DFT results

TiPd2 in I4/mmm, at 5 GPa by DFT-PBEsol → calculated band gap 0.00 eV
Mg4AuIn in I422, No. 97 by DFT-HSE06 → heat of formation -0.21 eV per atom
CuCrZrSe4 in Imma by DFT-r2SCAN → heat of formation -1.02 eV per atom
La3AlO6 in Cmc2_1, No. 36, Al_La defect, 8b position, fractional coordinates 0.19, 0.39, 0.04, optimal growth conditions for forming the defect by r2SCAN with HSE06 band edges → formation energy in the +2 charge state with the Fermi level at the valence band maximum -0.08 eV, formation energy in the +1 charge state with the Fermi level at the valence band maximum 1.38 eV, formation energy in the 0 charge state with the Fermi level at the valence band maximum 2.61 eV, formation energy in the -1 charge state with the Fermi level at the valence band maximum 7.36 eV, formation energy in the -2 charge state with the Fermi level at the valence band maximum 12.28 eV
PaCoGeH in P-6m2 by DFT-r2SCAN → shortest Co–H bond length 1.83 Å, shortest Co–Ge bond length 2.41 Å, shortest Pa–H bond length 2.41 Å
Co3TeI7 in P1, No. 1 by r2SCAN+U+rVV10 → energy above the hull (EAH) 153 meV/atom, crystal density 4.87 g cm⁻³, formation energy per atom including spin-orbit coupling -0.080 eV per atom
K2AuBr7 in I4/mmm, No. 139 by r2SCAN+rVV10 → hole effective mass in the ab plane 2.3 m_0, hole effective mass along the c axis 0.15 m_0
K5LiO2S in P4/mmm, No. 123 by r2SCAN+rVV10 → hole effective mass in the ab plane 2.5 m_0
La6Sb2AsTe3 in C2/m by r2SCAN+rVV10 → elastic shear modulus 33.0 GPa, modulus of elasticity in tension 83.7 GPa, ν 0.27, crystal density 6.36 g cm⁻³, bulk modulus (K) 60.5 GPa, universal anisotropy index A^U 2.1
cubic Laves phase EuPt2 by DFT-r2SCAN → first moment of the normalized europium partial phonon density of states 95 1/cm, first moment of the normalized platinum partial phonon density of states 109 1/cm
RbAuI2Br in C2/m, No. 12 by r2SCAN+rVV10 → mean Bader charge on rubidium atoms 0.86 e, mean Bader charge on gold atoms 0.16 e, mean Bader charge on iodine atoms -0.28 e, mean Bader charge on bromine atoms -0.47 e
CaHf(AsO4)2 in C2/m, No. 12 by DFT-r2SCAN → elastic constant C46 10.8 GPa